First-principles data

ordered Cs1.5K0.5TlH3 (P-3m1) | r²SCAN+rVV10 | basal-plane hole effective mass 1.3 m₀ | hole effective mass along [001] 0.31 m₀
Na4MnO4 (P-1) | r²SCAN+U | effective mass of holes at 17° to the b-axis 1.3 m₀ | hole effective mass at 11° from the normal to the bc plane 9.0 m₀ | hole mass 18° off the c-axis 20 m₀
Mg14MnCrO16 (Pmmm) | r²SCAN+U | hole effective mass along [100] 4.8 m₀ | hole effective mass along [001] 34 m₀
Rb2IrBr2F4 (I4/mmm) | r²SCAN | basal-plane hole effective mass 3.4 m₀ | hole effective mass along [001] 1.8 m₀
Rb2Y2NpO6 (C2/m) | r²SCAN | hole mass along the b-axis 11 m₀ | hole effective mass along [100] 32 m₀
C14H14Br2O2Se (P-1) | r²SCAN+rVV10 | hole effective mass along a direction 3° from [101] 5.7 m₀ | hole effective mass m_h* at 10° from the b* axis 19 m₀ | hole effective mass along a direction 27° from [10−1] 24 m₀
BaCe2O4 (Pnma) | r²SCAN+U | hole mass along the b-axis 9.4 m₀
Cr3SeBr7 (P3m1) | r²SCAN+U+rVV10 | basal-plane hole effective mass 4.9 m₀ | hole effective mass along [001] 3.1 m₀
K2BO2(OH) (Pnma) | r²SCAN | hole effective mass along [100] 2.0 m₀
K2AsBr5 (I4mm) | r²SCAN+rVV10 | basal-plane hole effective mass 1.5 m₀ | hole effective mass along [001] 47 m₀
CdP4 (P21/c) | r²SCAN | hole effective mass along a direction 3° from [10−1] 0.15 m₀ | hole mass along the b-axis 0.30 m₀ | hole effective mass along a direction 24° from [101] 0.77 m₀
K2CdHfS4 (P2/m) | r²SCAN | hole mass along the b-axis 0.32 m₀ | hole effective mass at 4° from the a axis 1.1 m₀ | hole effective mass m_h* at 4° from the (001) normal 5.6 m₀
C14H14ClNO6 (P-1) | r²SCAN+rVV10 | hole effective mass along [100] 6.4 m₀ | hole effective mass m_h* at 15° from the b* axis 36 m₀
Cs2GeI2Br2 (I4/mmm) | r²SCAN+rVV10 | basal-plane hole effective mass 0.15 m₀
SrCu2Te2 (P-3m1) | r²SCAN+rVV10 | basal-plane hole effective mass 0.31 m₀ | hole effective mass along [001] 0.82 m₀
C9H12ClN3O3Zn (P-1) | r²SCAN+rVV10 | effective mass of holes at 10° to the b-axis 2.9 m₀ | hole effective mass m_h* at 8° from the (001) normal 11 m₀ | hole effective mass at 8° from the normal to the bc plane 43 m₀
C12H12AgN3O3S (P-1) | r²SCAN+rVV10 | effective mass of holes at 16° to the b-axis 31 m₀
ordered RbI0.75Br0.25 (Cmmm) | r²SCAN+rVV10 | hole effective mass along [001] 1.9 m₀ | hole mass along the b-axis 7.2 m₀ | hole effective mass along [100] 8.5 m₀
CoVBr6 (C2/m) | r²SCAN+U+rVV10 | hole effective mass at 17° from the normal to the bc plane 1.9 m₀ | hole mass along the b-axis 2.0 m₀ | hole mass 17° off the c-axis 2.7 m₀
RbTl2ErBr6 (R3) | r²SCAN+rVV10 | basal-plane hole effective mass 3.0 m₀ | hole effective mass along [001] 14 m₀
C15H26Br2N2Zn (P1) | r²SCAN+rVV10 | effective mass of holes at 11° to the b-axis 1.9 m₀ | hole effective mass along a direction 25° from [110] 14 m₀ | hole effective mass m_h* at 4° from the (001) normal 28 m₀
colquiriite-type LiCaCrF6 | r²SCAN+U | basal-plane hole effective mass 39 m₀ | hole effective mass along [001] 28 m₀
MgV4O10 (Amm2) | r²SCAN+U | hole mass along the b-axis 4.2 m₀
RbBa2VF8 (P2/m) | r²SCAN+U | hole effective mass m_h* at 3° from the (001) normal 46 m₀
TlAg(CO3)2 (R-3) | r²SCAN | basal-plane hole effective mass 6.6 m₀ | hole effective mass along [001] 5.7 m₀
Cs2Sr3I8 (C2/m) | r²SCAN+rVV10 | hole mass along the b-axis 4.5 m₀ | hole effective mass along [001] 10 m₀
Mg2ZnSb2 (P3m1) | r²SCAN | basal-plane hole effective mass 0.71 m₀ | hole effective mass along [001] 0.68 m₀
C2HCuN4O2 (P212121) | r²SCAN+rVV10 | hole mass along the b-axis 5.3 m₀ | hole effective mass along [100] 7.0 m₀ | hole effective mass along [001] 9.6 m₀
CdSeO3 (Pnma) | r²SCAN | hole mass along the b-axis 2.3 m₀ | hole effective mass along [100] 3.4 m₀ | hole effective mass along [001] 4.1 m₀
Na3Bi2NpTe6 (C2/m) | r²SCAN+rVV10 | m_h* (⊥ ab plane) 5.7 m₀ | hole mass along the b-axis 11 m₀ | hole effective mass along [100] 32 m₀
ordered ZnW0.5Mo0.5O3 (P21/c) | r²SCAN+U | hole effective mass at 14° from the a axis 2.4 m₀ | hole mass along the b-axis 3.1 m₀ | hole effective mass m_h* at 14° from the (001) normal 13 m₀
K5ClF4 (R-3m) | r²SCAN | basal-plane hole effective mass 2.5 m₀